Sr2SiO4 (Pnma): calculated and measured properties

Formation energy. Calculations give -3.095 eV/atom with hybrid DFT (HSE06) and -3.244 eV/atom with DFT (r2SCAN). Measurements give -2270.5 kJ/mol, or -3.3617 eV/atom (formation enthalpy, 298 K).

Density. Calculations give 3.96 g/cm³ with DFT (r2SCAN) and 3.95 g/cm³ with hybrid DFT (HSE06). Experiment gives 4.506 g/cm³ (orthorhombic).

Heat capacity at 300 K. Calculations give 131.6 J/(K mol Sr2SiO4) with r2SCAN, quasi-harmonic to first order, at constant pressure, with the electrons' part, if any. Measurements give 143.3 J/(mol K) (heat capacity, orthorhombic, 298 K).